Computed values

Task: estimate the r2SCAN result for Zr2SeS2 in C2/m.
Answer: Zr 4d projected DOS at the Fermi level (states/eV per Zr atom) 0.95, Se 4p projected DOS at the Fermi level (states/eV per Se atom) 0.11 and S 3p projected DOS at the Fermi level (states/eV per S atom) 0.12

Task: estimate the r2SCAN result for TbCrB4 in Pbam, #55.
Answer: Tb 5d projected DOS at the Fermi level (states/eV per Tb atom) 0.085, Cr 3d projected DOS at the Fermi level (states/eV per Cr atom) 0.11 and B 2p projected DOS at the Fermi level (states/eV per B atom) 0.013